Simulation summary

Within r2SCAN+rVV10, SrRhBi₂ (space group No. 71) is found to have a plasma frequency of 3.09 eV, a rms Fermi velocity of 4.48 ×10⁵ m/s, a resistivity times mean free path of 24.5 ×10⁻¹⁶ Ω m², a lowest plasma frequency of 2.72 eV, a highest plasma frequency of 3.61 eV and a resistivity times mean free path along best axis of 18.8 ×10⁻¹⁶ Ω m².

Within the RPA on the volume (on r2SCAN's orbitals), SrCo₂H₆ (space group No. 51) is found to have a volume by the RPA of 8.73 Å³ per atom.

Within optB86b-vdW, Nb₃Mn₂Ag (space group No. 123) is found to have a density of states within about 0.4 eV of the Fermi level of 0.785 states/eV per atom.

Within r2SCAN+U, KMn₈O₁₆ (space group No. 2) is found to have a formation energy of -1.92 eV/atom.

Within r2SCAN+rVV10 with HSE06 band edges, a V_{Br} center in PbIBr (space group No. 62) (in the growth that favours it most) (remark: further charges may be stable) is found to have a formation energy with Fermi level in mid gap of 0.14 eV.

Within DFT (r2SCAN), HfZr₅Zn₆ (space group No. 65) is found to have an interband ε2 (3 eV) of 16 and an interband ε2 (5 eV) of 6.3.

Within hybrid DFT (HSE06), a (001) slab of Zr₆Ru₅Pd (space group No. 71) (20.7 Å film) is found to have a calculated band gap of 0.00 eV.

Within DFT-PBEsol, L21 TiPd₂In is found to have a lowest optical phonon at the zone centre (negative if imaginary) of 86.99 cm⁻¹.

D022 NbPd3 (space group I4/mmm) (at 300 K) was studied in DFT (r2SCAN) (remark: metallic, and in good metals electrons carry most of the heat; the lattice part leaves out scattering by electrons, so may be too high), where its electronic thermal conductivity by Wiedemann Franz at 300 K equals 56 W/(m K), its lattice thermal conductivity (a) equals 11 W/(m K), its lattice thermal conductivity (b) equals 11 W/(m K) and its lattice thermal conductivity (c) equals 8.9 W/(m K).

Within PET-OMAD-S (machine-learned potential), B₅N₄As (space group No. 82) is found to have a volume of 7.2 Å³/atom.

Within r2SCAN + spin-orbit coupling, CuGaTeSe (space group No. 9) (remark: The undoped crystal's own electrons and holes change the coefficient by 10 μV/K or more up to 10¹⁹ per cm³ at 900 K, and the second set's often at heavier doping and lower temperature too. Those values hang on the gap, and on giving electrons and holes the same relaxation time. r2SCAN usually makes a gap too narrow. HSE06 gives these bands a gap of 1.26 eV) is found to have a undoped Seebeck coefficient (third, 300 K) of -777 μV/K, a undoped Seebeck coefficient (third, 600 K) of -334 μV/K and a undoped Seebeck coefficient (third, 900 K) of -215 μV/K.

Rh₂In₅ (space group No. 12) was studied in DFT (r2SCAN), where its electrons per atom (filled shells, Rh 4d) equals 8.5, its band centre from the Fermi level (filled shells, Rh 4d) equals -2.53 eV, its electrons per atom (filled shells, In 5s) equals 1.1, its band centre from the Fermi level (filled shells, In 5s) equals -5.83 eV, its electrons per atom (filled shells, In 5p) equals 1.9 and its band centre from the Fermi level (filled shells, In 5p) equals -3.77 eV.

Within r2SCAN+U, LuCu2O4 (space group I41/a) is found to have a shear modulus of 77 GPa and a Young's modulus of 202 GPa.

Mg₂Ni₂Ga (space group No. 15) was studied in DFT (r2SCAN), where its quadrupole coupling size (Ni) equals 13.7 MHz, its highest NQR line (Ni) equals 6.91 MHz, its field gradient Vzz (Ga) equals -9.51 ×10²¹ V/m², its field gradient's asymmetry (Ga) equals 0.40, its quadrupole coupling size (Ga) equals 39.3 MHz and its highest NQR line (Ga) equals 20.2 MHz.

Within hybrid DFT (HSE06), F substituting for B in NiB (space group Cmcm) (1 in 12) is found to have a density of states within about 0.4 eV of the Fermi level of 0.231 states/eV per atom.

Within HSE06+BSE, NaGaCl₃Br (space group No. 1) is found to have a binding energy of the lowest direct exciton of 1.508 eV, an energy of the lowest bright exciton of 4.150 eV and a refractive index at 589 nm with excitons of 1.838.

AlCrW₂O₈ (space group No. 13) was studied in r2SCAN+U, where its formation energy equals -2.42 eV/atom.

Within DFT-PBEsol, Pt₃Al (space group No. 225) is found to have a volume of 14.9 Å³/atom.

rock-salt ThN (space group Fm-3m) (wavelength: 633, thickness: 10) was studied in r2SCAN, for the best-conducting or the mean polarisation, where its energy of the lowest plasmon for the best-conducting or the mean polarisation equals 2.72 eV and its photon energy at which transitions between bands give an ε2 of 1 for the best-conducting or the mean polarisation equals 1.28 eV.

Within DFT (r2SCAN), CsGa₃(SeO₃)₂F₆ (space group No. 186) is found to have a mean phonon frequency (Cs) of 53 cm-1, a mean phonon frequency (Ga) of 246 cm-1, a mean phonon frequency (Se) of 273 cm-1, a mean phonon frequency (O) of 459 cm-1 and a mean phonon frequency (F) of 307 cm-1.

Bi₁₀Mo₃O₂₄ (space group No. 5) was studied in DFT (r2SCAN) (remark: signs depend on the cell's orientation), where its Pockels coefficient (r22) equals 1.90 pm/V, its Pockels coefficient (r43) equals -1.19 pm/V, its Pockels coefficient (r12) equals 1.00 pm/V, its Pockels coefficient (r63) equals -0.89 pm/V, its Pockels coefficient (r61) equals 0.65 pm/V and its Pockels coefficient (r52) equals -0.47 pm/V.

C22H18O2 (space group P-1) (at 2 GPa) was studied in rVV10, where its calculated band gap equals 1.90 eV.

Within DFT (r2SCAN), LaInTeO₆ (space group No. 163) is found to have an energy above hull of 11 meV/atom, a cohesive energy of 5.00 eV/atom, a density of 6.11 g/cm³ and a formation energy with spin-orbit coupling of -2.142 eV/atom.

HfZrNiRh (space group F-43m) was studied in DFT (r2SCAN), where its wavelength (dip in reflectance) equals 490 nm and its reflectance (dip in reflectance) equals 36 %.

Within r2SCAN+U, Na₃LiNiTeO₆ (space group No. 5) is found to have a sizes of spin moments (with spin-orbit coupling, Ni) of 1.70 μB.

Ca5(PO4)3F (space group P63/m) was studied in DFT (r2SCAN), where its electron density of states mass equals 0.54 m_e, its effective density of conduction states at 300 K equals 1e+19 per cm³, its distance to the next conduction band equals 0.54 eV, its hole mass equals 11 m_e, its hole density of states mass equals 12 m_e and its effective density of valence states at 300 K equals 1e+21 per cm³.

Interstitial H in Al2(CN2)3 (space group R-3c) (in the growth that favours it most) was studied in r2SCAN with HSE06 band edges, where its formation energy with Fermi level in mid gap equals 1.29 eV.

SrYZn₂ (space group No. 123) was studied in DFT (r2SCAN), where its unscreened plasma energy of free electrons equals 4.08 eV, its least unscreened plasma energy over polarisations equals 3.83 eV, its lowest plasmon equals 11.53 eV, its plasmonic quality −ε1/ε2 at 633 nm equals 0.07, its sunlight absorbed by an opaque piece equals 42 % and its daylight through a 10 nm film equals 31 %.

Within DFT (r2SCAN), NaGaH₃ (space group No. 14) is found to have an energy above hull of 8 meV/atom, a cohesive energy of 2.36 eV/atom and a density of 2.24 g/cm³.

Ge₂TeSe (space group No. 160) was studied in hybrid DFT (HSE06), where its electronic permittivity equals 14.7, its refractive index equals 3.84, its birefringence equals 0.415, its reflectance below the gap equals 0.344 and its electronic polarisability equals 21.0 Å³ per formula unit.

AgInGeS4 (space group I-4) was studied in DFT (r2SCAN), where its elastic constant (C11) equals 50.7 GPa, its elastic constant (C12) equals 25.1 GPa, its elastic constant (C13) equals 28.7 GPa, its elastic constant (C33) equals 50.0 GPa, its elastic constant (C44) equals 25.3 GPa and its elastic constant (C66) equals 28.3 GPa.

Electron carriers in CaGeO₃ (space group No. 15) was studied in HSE06 + spin-orbit coupling, where its highest power factor over relaxation time (300 K) equals 2.7 ×10¹⁰ W/(m K² s), its highest power factor over relaxation time (600 K) equals 7.5 ×10¹⁰ W/(m K² s) and its highest power factor over relaxation time (900 K) equals 13 ×10¹⁰ W/(m K² s).